We ran DD-RSH-CAM on a Ge antisite on the Cd site in wurtzite-derived cadmium germanium nitride (remark: further charges may be stable) and found that its E(+2/+1) - E_VBM is 2.46 eV, its E_CBM - E(+2/+1) is 0.07 eV, its E(+1/0) - E_VBM is 2.51 eV and its E_CBM - E(+1/0) is 0.02 eV. When Ga on Ca's site in CaGa2Se4 (I422) is calculated with r2SCAN+rVV10 with HSE06 band edges, the E(+1/0) - E_VBM is 0.85 eV, the E_CBM - E(+1/0) is 1.77 eV, the E(0/-1) - E_VBM is 0.95 eV and the E_CBM - E(0/-1) is 1.67 eV. We ran DFT-HSE06 on a Dy interstitial in Dy2O3 (dysprosia) (P-3m1, trigonal) (remark: 4f levels left out) and found that its E(+3/+2) - E_VBM is 4.25 eV, its E_CBM - E(+3/+2) is 1.50 eV, its E(+2/+1) - E_VBM is 4.53 eV, its E_CBM - E(+2/+1) is 1.22 eV, its E(+1/0) - E_VBM is 5.08 eV and its E_CBM - E(+1/0) is 0.67 eV. We ran PBE0 on Ca on Zr's site next to Ti on Zr's site in monoclinic ZrO2 (P21/c) (remark: the host may rearrange around Ca_Zr–Ti_Zr(0)) and found that its E(0/-2) - E_VBM is 1.72 eV. When a F vacancy defect in RhSF (P3m1, trigonal) is calculated with DFT-HSE06, the E(0/-1) - E_VBM is 1.38 eV and the E_CBM - E(0/-1) is 0.67 eV. We ran DFT-HSE06 on Ce at the Sr position in orthorhombic strontium hafnate (Pnma, orthorhombic) (remark: further charges may be stable) and found that its E(+2/+1) - E_VBM is 1.78 eV, its E_CBM - E(+2/+1) is 4.08 eV, its E(+1/0) - E_VBM is 5.82 eV and its E_CBM - E(+1/0) is 0.04 eV. When B vacancy in Al3BC3 (P63cm) (site 4b at 1/3 2/3 0.26) is calculated with r2SCAN with HSE06 band edges (remark: further charges may be stable), the E(+3/+2) - E_VBM is 0.49 eV, the E_CBM - E(+3/+2) is 2.08 eV, the E(+2/+1) - E_VBM is 0.72 eV, the E_CBM - E(+2/+1) is 1.86 eV, the E(+1/0) - E_VBM is 1.08 eV and the E_CBM - E(+1/0) is 1.50 eV. We ran PBE0 on the N-Na pair (N_O–Na_Zn) in ZnO (zinc oxide) (remark: N_O–Na_Zn(+4) may not be converged) and found that its E(+4/+2) - E_VBM is 0.97 eV. We ran r2SCAN+rVV10 with HSE06 band edges on Sn at the As position in LaAs2 (lanthanum diarsenide) (P2_1/c, monoclinic) (reduced coordinates (0.28, 0.62, 0.45), position 4e) and found that its E(0/-1) - E_VBM is 0.16 eV and its E_CBM - E(0/-1) is 0.24 eV. When a Se vacancy defect in Bi2O2Se (bismuth oxyselenide) (C2/c, monoclinic) is calculated with DFT-HSE06 (remark: further charges may be stable; From another starting structure this defect rearranged the whole cell, so a lower form exists, its energies are upper limits, and its levels may be wrong), the E(+2/+1) - E_VBM is 1.61 eV, the E_CBM - E(+2/+1) is 0.00 eV, the E(+1/0) - E_VBM is 1.61 eV and the E_CBM - E(+1/0) is 0.00 eV. We ran DD-RSH-CAM on Mg at the Cu position in Rb2Cu2TiS4 (P4_2/mcm, tetragonal) (remark: further charges may be stable) and found that its E(+1/0) - E_VBM is 1.98 eV, its E_CBM - E(+1/0) is 1.61 eV and its E(0/-1) - E_VBM is 2.29 eV. When Al at the Zn position in Sr2ZnP2 (Ibam, orthorhombic) is calculated with r2SCAN+rVV10 with HSE06 band edges, the E(+1/0) - E_VBM is 1.37 eV and the E_CBM - E(+1/0) is 0.03 eV. When Si on Ga's site in Ga2O3 (Pbcn) is calculated with r2SCAN with HSE06 band edges, the E(+1/0) - E_VBM is 4.28 eV and the E_CBM - E(+1/0) is 0.01 eV. In the lab, Ga2O3 (β, C2/m) shows a defect level below the conduction band of 30 meV (for Si, shallow donor, temperature-dependent Hall effect) and a defect level below the conduction band of 28.5 meV (single crystal, for Si, donor, Si concentration 1.43e17 cm-3, temperature-dependent Hall effect). We ran DFT-HSE06 on an Ag antisite on the Mg site in Ag2MgGeS4 (I-4, tetragonal) (remark: further charges may be stable) and found that its E(0/-1) - E_VBM is 0.62 eV and its E_CBM - E(0/-1) is 1.81 eV. When a Sn vacancy defect in MgSn2O3 (Pnma, orthorhombic) (4c (0.36, 0.25, 0.83)) is calculated with r2SCAN with HSE06 band edges, the E(0/-1) - E_VBM is 0.04 eV, the E_CBM - E(0/-1) is 1.59 eV, the E(-1/-2) - E_VBM is 0.15 eV and the E_CBM - E(-1/-2) is 1.47 eV. We ran DFT-HSE06 on Be on Ga's site next to a vacancy of Ga in zinc-blende GaSb (F-43m) (remark: Be_Ga–v_Ga can rearrange into a lower defect; at or just beyond a band edge in HSE06) and found that its E(-3/-4) - E_VBM is 0.76 eV and its E_CBM - E(-3/-4) is 0.00 eV. When a H interstitial in wurtzite boron phosphide is calculated with r2SCAN with HSE06 band edges (remark: further charges may be stable), the E(+1/-1) - E_VBM is 0.75 eV and the E_CBM - E(+1/-1) is 0.96 eV. We ran DFT-HSE06 on Ho at the Cd position in Mg2Cd3TeS4 (I-4m2, tetragonal) (2a (0, 0, 0)) (remark: 4f levels left out) and found that its E(+1/0) - E_VBM is 1.73 eV and its E_CBM - E(+1/0) is 0.04 eV. We ran r2SCAN+rVV10 with HSE06 band edges on Re at the Mo position in ordered W0.5Mo0.5S2 (Cmm2, orthorhombic) and found that its E(+1/0) - E_VBM is 1.27 eV and its E_CBM - E(+1/0) is 0.27 eV. We ran DFT-HSE06 on C at the O position in Ba3As2P4O16 (C2/c, monoclinic) (Wyckoff site 8f, x = 0.16, y = 0.43, z = 0.34) and found that its E(-1/-2) - E_VBM is 4.03 eV and its E_CBM - E(-1/-2) is 2.14 eV. When Mn at the Sc position in delafossite AgScO2 is calculated with DFT-HSE06, the E(+1/0) - E_VBM is 1.18 eV, the E_CBM - E(+1/0) is 2.34 eV, the E(0/-1) - E_VBM is 2.13 eV and the E_CBM - E(0/-1) is 1.38 eV. We ran r2SCAN with HSE06 band edges on Li at the Mg position in Mg2SiO4 (magnesium orthosilicate) (Cmc2_1, orthorhombic) (4a (0, 0.36, 0.17)) (remark: further charges may be stable) and found that its E(0/-1) - E_VBM is 1.50 eV and its E_CBM - E(0/-1) is 5.24 eV. When Mn at the Sc position in AgScS2 (P-3m1, trigonal) is calculated with DFT-HSE06, the E(+1/0) - E_VBM is 0.16 eV, the E_CBM - E(+1/0) is 1.78 eV, the E(0/-1) - E_VBM is 0.46 eV and the E_CBM - E(0/-1) is 1.47 eV. We ran r2SCAN with HSE06 band edges on Sr at the Ag position in Ag2ZnSnS4 (silver zinc tin sulfide) (I-4, tetragonal) (2c (0, 0.5, 0.25)) and found that its E(+1/0) - E_VBM is 1.61 eV and its E_CBM - E(+1/0) is 0.03 eV. We ran r2SCAN with HSE06 band edges on a Zr vacancy defect in orthorhombic calcium zirconate (Pnma, orthorhombic) and found that its E(+1/0) - E_VBM is 1.44 eV, its E_CBM - E(+1/0) is 4.21 eV, its E(0/-3) - E_VBM is 1.70 eV and its E_CBM - E(0/-3) is 3.94 eV. We ran r2SCAN with HSE06 band edges on Sn at the Ga position in FeGa3 (iron trigallide) (P4_2/mnm, tetragonal) (crystallographic position 8j, x/a = 0.34, y/b = 0.34, z/c = 0.26) and found that its E(+1/0) - E_VBM is 0.66 eV and its E_CBM - E(+1/0) is 0.31 eV. When a Zr interstitial in Zr3Sn2Se8 (C2/m, monoclinic) is calculated with r2SCAN+rVV10 with HSE06 band edges (remark: further charges may be stable), the E(+1/0) - E_VBM is 0.90 eV and the E_CBM - E(+1/0) is 0.00 eV. When K at the Ba position in palmierite-type barium orthophosphate (6c (0, 0, 0.21)) is calculated with DD-RSH-CAM (remark: further charges may be stable), the E(0/-1) - E_VBM is 2.08 eV and the E_CBM - E(0/-1) is 6.98 eV. We ran r2SCAN with HSE06 band edges on Mg on Ga's site in beta-Ga2Se3 (Cc) (site 4a at 0 0.09 0) (remark: further charges may be stable) and found that its E(0/-1) - E_VBM is 0.54 eV and its E_CBM - E(0/-1) is 1.57 eV. When the C-H pair (C_i–H_i) in 4H-silicon carbide is calculated with DFT-HSE06, the E(+1/0) - E_VBM is 1.35 eV, the E_CBM - E(+1/0) is 1.79 eV, the E(0/-1) - E_VBM is 2.66 eV and the E_CBM - E(0/-1) is 0.48 eV. When O on F's site in BaAg2PdF6 (C2/m) (site 8j at 0.08 0.26 0.37) is calculated with r2SCAN with HSE06 band edges, the E(+1/0) - E_VBM is 0.88 eV, the E_CBM - E(+1/0) is 2.41 eV, the E(0/-1) - E_VBM is 1.78 eV and the E_CBM - E(0/-1) is 1.51 eV. When N on O's site in Sr3GeO5 (P4/ncc) (site 16g at 0.16 0.58 0.4) is calculated with r2SCAN with HSE06 band edges, the E(+1/0) - E_VBM is 0.72 eV, the E_CBM - E(+1/0) is 3.90 eV, the E(0/-1) - E_VBM is 1.48 eV and the E_CBM - E(0/-1) is 3.15 eV.